formula	space group	system	theory	remark	result	experiment
Ge0.96875Sn0.03125/GaAs on GaAs(110)	-	-	HSE06 with spin–orbit coupling	this method failed a lab check: barrier for electrons	barrier height for electrons going from Ge0.96875Sn0.03125 to GaAs 0.074 eV	-
BaAu2Sb2	P4/nmm, no. 129	-	r²SCAN+rVV10	-	number of 5p electrons per barium atom in filled states 6.0; normalized first moment of the occupied Ba 5p projected density of states about E_F -13.90 eV; number of 5d electrons per gold atom in filled states 9.7; normalized first moment of the occupied Au 5d projected density of states about E_F -4.92 eV; number of 5s electrons per antimony atom in filled states 1.8; normalized first moment of the occupied Sb 5s projected density of states about E_F -9.55 eV	-
Ce2SeF4	R-3m, no. 166	-	r²SCAN+U shifted to the HSE06 gap	-	absorption threshold for vertical transitions at α = 1 μm⁻¹ 3.93 eV; calculated absorption onset energy minus bandgap 0.00 eV; absorption threshold for vertical transitions at α = 10 μm⁻¹ 5.27 eV; direct absorption coefficient at 589 nm 0.00 per μm; ideal solar conversion efficiency of a 0.5 micron thick PV cell without phonon-assisted absorption 0.1 %	-
Ta2NiAs	P21/m	(012) surface, no spin	DFT-r2SCAN	-	workfunction 4.32 eV	-
24R-SiC	-	-	DFT-HSE06	-	calculated E_gap 2.61 eV	band gap 2.73 eV (24R, indirect, exciton energy gap (exciton binding energy not added), low temperature, optical absorption and luminescence)
Y3ZnGe3	C2/m, no. 12	-	DFT-r2SCAN	-	net magnetization 0.029 T; spin polarization at the Fermi level -2 %	-
calcite-type AlBO3(10-14)	-	-	band alignment in G0W0 (on r²SCAN's bands)	-	E_vac − E_VBM (G0W0, lowest-energy surface) 10.25 eV; EA (G0W0, most stable surface) 0.79 eV	-
Sr2LaIrO6	P21/c	-	DFT-r2SCAN	-	product of resistivity and electron mean free path along the least favourable axis 139 ×10⁻¹⁶ Ω m²; degree of spin polarization of the current -100 %	-
ZnTe(100) (F-43m) on top of AlSb(100) (F-43m), fit 2	-	-	DFT-HSE06	this method missed its lab check	barrier height for electrons going from AlSb to ZnTe 0.44 eV	-
Cu2CdSiSe2S2	C2, no. 5	-	DFT-r2SCAN	-	elastic tensor component C44 39.6 GPa; elastic tensor component C55 24.7 GPa; elastic tensor component C66 39.8 GPa; elastic tensor component C15 -12.6 GPa; elastic tensor component C25 -1.2 GPa; elastic tensor component C35 6.8 GPa	-
Ti6ZnAl3	P21/m	-	DFT-r2SCAN	-	Ti 3d PDOS at E_F (states/eV/Ti atom) 0.57; Zn 3d PDOS at E_F (states/eV/Zn atom) 0.009; Al 3p PDOS at E_F (states/eV/Al atom) 0.14	-
CuMg2GaSe4	I-42m, no. 121	-	an optimally tuned hybrid (PBE-based, with a spin-orbit correction)	-	calculated difference between the minimum direct gap and the fundamental gap with the optimally tuned hybrid functional 0.00 eV	-
Bi2ReO6	Aea2, no. 41	-	DFT-r2SCAN	-	magnitude of the Re quadrupole coupling constant 711 MHz; highest pure quadrupole resonance frequency of rhenium 207 MHz	-
MoC(10-10) (P-6m2)/GaSb(100) (F-43m)	-	-	r²SCAN+rVV10	-	minimum distance across the interface d_min 2.15 angstrom	-
LuP3O9	Cc	at 300 K	DFT-r2SCAN	-	50% thermal conductivity accumulation frequency 46 cm^-1	-
CaAl2Si3O10	Cc	-	DFT-r2SCAN	-	nearest-neighbour Si–O distance 1.57 angstrom; nearest-neighbour Al–O distance 1.72 angstrom; nearest-neighbour Ca–O distance 2.40 angstrom	-